IrI2Br2 (P-1) | r²SCAN+rVV10 | density ρ: 6.18 g/cm³ | energy above the convex hull of competing phases: 26 meV per atom | crystal binding energy relative to isolated atoms: 2.93 eV per atom
amorphous 62Al2O3–25P2O5–13Na2O (mol%) | r²SCAN+rVV10 (remark: a learned potential made the glass) | density ρ: 2.71 g/cm³
Ba2WO4(O2) (P2_1/c) | r²SCAN+rVV10 | density ρ: 6.44 g/cm³ | crystal binding energy relative to isolated atoms: 5.87 eV per atom
Mg2C (magnesium methanide) (Fm-3m) | r2SCAN | density ρ: 2.53 g/cm³ | crystal binding energy relative to isolated atoms: 3.52 eV per atom; vs measured: density 2.503 g/cm³ (cubic)